Calculated properties

Q: What does DFT-PBE give for α-Sn [Fd$\bar{3}$m]?
A: The volume of the conventional unit cell is 294.7 Å³, the number of atoms in the cell is 8 and the volume per atom is 36.84 Å³.

Q: What does WC give for the Zr-Zn compound ZrZn$_3$ [Pm$\bar{3}$m]?
A: The volume of the conventional unit cell (4 atoms) is 64.03 Å³ and the volume per atom is 16.01 Å³.

Q: What does PET-OMat-S (machine-learned potential) give for Ag$_2$TlInS$_4$ (silver thallium indium sulfide) [I$\bar{4}$]?
A: The volume of the conventional unit cell (Z = 2) is 413.4 Å³.

Task: estimate the DFT (r2SCAN) result for the Sr-Au-Zn compound SrAu$_5$Zn [I$\bar{4}$m2].
Answer: volume of the conventional unit cell 275.1 Å³ and number of formula units Z 2